cubic F12K4NaNi3 [No. 229]
functional: r2SCAN+U
net magnetization: 0.00 μ_B/atom